{"compound": "alpha-TiNBr", "method": "BSE on r2SCAN", "X-ray linear dichroism (XLD) at the nitrogen K edge [Mb]": 2.69, "energy of the first N K-edge peak below the conduction band minimum (BSE) [eV]": -0.5}